compound  symmetry  method  remark  highest optical phonon frequency at Γ [1/cm]
Pt7AlGe2  I4/mmm  PET-OMat-S (machine-learned potential)  without LO-TO splitting  246